Computed values

Formula; Space group; System; Functional; Remark; Result; observed
SmMo2Fe10; Immm; -; r2SCAN meta-GGA; -; "crystal density 8.34 g/cm³; E_compound − E_competing phases 78 meV per atom; density of states at the Fermi level 0.64 per eV per atom"; SmMo2Fe10 (ThMn12 type, I4/mmm): density 8.4387 g/cm³ (theoretical density from lattice constants)
Sr3In2P4; Pnnm; (001) surface, 6.4 Å slab; HSE06 hybrid DFT; -; surface EA 3.57 eV; -
V2MoO8; Cmm2; ε_biax = -1% in the (001) plane; r2SCAN meta-GGA; -; "E_strain 2.580 meV per atom; half-trace of the in-plane stress tensor (compression negative) -3.097 GPa"; -
Ac4NiGa3O12; I4/mmm; -; r2SCAN+U; -; "3d orbital population per Ni atom (occupied states) 8.0; centroid of the occupied Ni 3d PDOS (E_VBM = 0) -3.59 eV; 4s orbital population per Ga atom (occupied states) 0.4; centroid of the occupied Ga 4s PDOS (E_VBM = 0) -6.62 eV; 4p orbital population per Ga atom (occupied states) 0.7; centroid of the occupied Ga 4p PDOS (E_VBM = 0) -4.45 eV"; -
SrLa2Fe6Si6; I4/mmm; -; r2SCAN meta-GGA; -; volume per atom 17.3 Å3/atom; -
film of Y2MoO6 (100) on Ba3GeO (010); -; -; r2SCAN+rVV10 with HSE06 band edges; -; "VBO (film − the substrate) -2.84 eV; CBO (film − the substrate) -0.0940 eV"; -
SrIr2Si2; Fddd; -; r2SCAN meta-GGA; -; "intensity reflection coefficient at 450 nm 37 %; intensity reflection coefficient at 550 nm 32 %; intensity reflection coefficient at 633 nm 38 %; intensity reflection coefficient at 650 nm 39 %"; -
MnCo8; I4/mmm; -; r2SCAN meta-GGA; -; net spin moment 2.00 μB per atom; -
ZnGe0.75Si0.25N2; Pna2_1; random substitutional alloy; HSE06 hybrid DFT; -; "bandgap calculated with spin–orbit coupling (SOC) 3.68 eV; calculated band-gap bowing 0.30 eV"; -
YRh2In2; P2_1/m; -; r2SCAN meta-GGA; -; "intensity reflection coefficient at 450 nm 45 %; intensity reflection coefficient at 550 nm 50 %; intensity reflection coefficient at 633 nm 53 %; intensity reflection coefficient at 650 nm 54 %"; -
Ga0.25In0.75As/InAs heterojunction on InAs(001); -; -; HSE06 with spin–orbit coupling; -; "CBO (second layer − the first layer) -0.002 eV; VBO (first layer − the second layer) 0.077 eV; calculated band gap E_g of the first layer 0.226 eV; calculated band gap E_g of the second layer 0.300 eV"; -
CsMnP; P4/nmm; -; r2SCAN+rVV10; -; "principal component of the electric field gradient at the cesium site 0.82 ×10²¹ V/m²; quadrupole asymmetry parameter for cesium 0.00; unsigned quadrupole coupling constant (QCC) of Cs 0.068 MHz; highest Cs NQR frequency 0.015 MHz; principal component of the electric field gradient at the manganese site 3.10 ×10²¹ V/m²; quadrupole asymmetry parameter for manganese 0.00"; -
α-quartz silica; P3_221; defect pair of magnesium replacing silicon and nitrogen replacing oxygen; r2SCAN meta-GGA; "Mg_Si–N_O(-3) may not be converged; Mg_Si–N_O can rearrange into a lower defect"; (2-/3-) level relative to the valence band maximum 4.68 eV; -
ordered Hf0.5Zr0.5O2; Pc; defect pair of lanthanum replacing hafnium and scandium replacing hafnium, ordered alloy structure; HSE06 hybrid DFT; "the host may rearrange around La_Hf–Sc_Hf(+2); the host may rearrange around La_Hf(+1); the host may rearrange around Sc_Hf(+1)"; binding energy (La_Hf^+ + Sc_Hf^+ ⇌ (La_Hf–Sc_Hf)^2+, isolated defects minus complex) 0.96 eV; -
Th7Pt3; P6_3mc; -; r2SCAN meta-GGA; -; "6d orbital population per Th atom (occupied states) 2.9; centroid of the occupied Th 6d PDOS (E_F = 0) -1.93 eV; 5f orbital population per Th atom (occupied states) 0.5; centroid of the occupied Th 5f PDOS (E_F = 0) -1.63 eV; 5d orbital population per Pt atom (occupied states) 8.7; centroid of the occupied Pt 5d PDOS (E_F = 0) -4.15 eV"; -
ReCO4N3H6; P-1; -; r2SCAN+rVV10; -; "stiffness coefficient c11 26.7 GPa; stiffness coefficient c12 15.3 GPa; stiffness coefficient c13 17.1 GPa; stiffness coefficient c22 29.6 GPa; stiffness coefficient c23 12.3 GPa; stiffness coefficient c33 58.9 GPa"; -
TeSe2; R-3m; -; r2SCAN with spin–orbit coupling; The undoped crystal's own electrons and holes change the coefficient by 10 μV/K or more up to 10¹⁹ per cm³ at 300 K, up to 10²⁰ at 600 K and up to 10²⁰ at 900 K, and the second set's often at heavier doping and lower temperature too. Those values, of which some even have their sign reversed, hang on the gap, and on giving electrons and holes the same relaxation time. r2SCAN usually makes a gap too narrow. HSE06 gives these bands a gap of 0.25 eV; "Seebeck coefficient S of the undoped material at 300 K -94 uV/K; Seebeck coefficient S of the undoped material at 600 K -16 uV/K; Seebeck coefficient S of the undoped material at 900 K -1 uV/K"; -
O3-lithium titanium disulfide; -; neutral titanium vacancy defect, 52 atoms/cell; r2SCAN meta-GGA; -; "average displacement of first-nearest-neighbor atoms away from the defect site 0.057 Å; maximum displacement of a host atom from its unrelaxed position 0.115 Å"; -
ordered Cd0.25Zn0.75S; Amm2; -; DFT (PBEsol); -; volume per atom 20.5 Å3/atom; -
Pb2SnHgS4; P2/m; -; r2SCAN meta-GGA; -; calculated band gap 0.00 eV; -
TlSbO4; Cmmm; (100) surface, 10.3 Å film; DFT (PBEsol); -; specific surface energy 1.60 J m-2; -
Hf4RhPd; Cmmm; -; r2SCAN meta-GGA; -; "ω_p 4.39 eV; root-mean-square Fermi velocity 4.85 ×10⁵ m/s; ρλ 13.0 ×10⁻¹⁶ Ω m²; minimum plasma energy ħω_p 4.19 eV; ω_p,max 4.53 eV; resistivity × MFP along the best axis 13.0 ×10⁻¹⁶ Ω m²"; -
ordered Cd0.6Zn0.4Te; Cm; -; PET-OMAD-S (machine-learned potential); -; formation energy per atom -0.38 eV/atom; -
Cu2ZnSnTe2Se2; C2; (11-1) surface; r2SCAN meta-GGA; -; specific surface energy 0.40 J m-2; -
Sr5Ni2Sb; I4/mcm; 121Sb Mössbauer spectroscopy; r2SCAN meta-GGA; -; "δ_IS (Sb, rel. to InSb) 1.13 mm/s; eQV_zz(Sb) -1.91 mm/s; quadrupole asymmetry parameter for antimony 0.00"; -
ZnMnCr2O6; R3; -; r2SCAN+U; -; "density-of-states mass of conduction electrons 5.1 m0; 300 K effective density of conduction-band states N_C 2.9e+20 cm^-3; gap to the next-higher conduction band in the same spin channel 0.27 eV; energy offset to the CBM of the other spin channel 0.89 eV; valence-band hole effective mass 8.9 m0; DOS effective mass m*_DOS (holes) 16 m0"; -
BaSr7Fe8O24; Pm-3m; -; r2SCAN+U; -; "minimum iron–oxygen bond distance d_min 1.92 Å; minimum strontium–oxygen bond distance d_min 2.69 Å; minimum barium–oxygen bond distance d_min 2.78 Å"; -
Sr3Pd2Au; Cmmm; -; r2SCAN meta-GGA; -; "mean atoms-in-molecules (AIM) basin volume for Sr 19.2 Å^3; mean atoms-in-molecules (AIM) basin volume for Pd 32.6 Å^3; mean atoms-in-molecules (AIM) basin volume for Au 34.2 Å^3"; -
MnP-type PdSn; -; -; r2SCAN meta-GGA; -; "shear elastic modulus 39.9 GPa; Poisson's ratio 0.34; crystal density 9.60 g/cm³; hydrostatic bulk modulus 106 GPa; universal anisotropy index A^U 2.3; Pugh's ratio B/G 2.71"; -
BaGe2As2; P4_2mc; temp. 300 K; r2SCAN+rVV10; -; "lattice thermal conductivity 1.7 W/m-K; lattice contribution to thermal conductivity in the isotopically pure limit 1.7 W/m-K; lattice thermal conductivity κ_L for 100 nm grains 1.0 W/m-K; lattice thermal diffusivity (D_lat) 1.1 mm²/s; constant-volume heat capacity 1.49 MJ/(m³ K); heat-capacity-weighted relative anharmonic linewidth (% of phonon frequency) 1.4"; -
FeAuBrCl3; P1; -; r2SCAN+U+rVV10; -; "density-of-states mass of conduction electrons 15 m0; 300 K effective density of conduction-band states N_C 1.5e+21 cm^-3; gap to the next-higher conduction band in the same spin channel 0.19 eV; valence-band hole effective mass 2.8 m0; DOS effective mass m*_DOS (holes) 2.6 m0; effective valence band density of states (300 K) 1e+20 cm^-3"; -
ScZrAs2; I4_1/amd; -; r2SCAN meta-GGA; -; volume per atom 20.3 Å3/atom; -